Within PET-OMat-S (machine-learned potential), Ti3Te4 in #12 is found to have a unit cell volume (Z = 2) of 342.2 Å³ and a volume per atom of 24.44 Å³. HfMnFe4 in F-43m was studied in r²SCAN, where its unit cell volume equals 321.1 Å³, its number of atoms in the cell equals 24 and its volume per atom equals 13.38 Å³.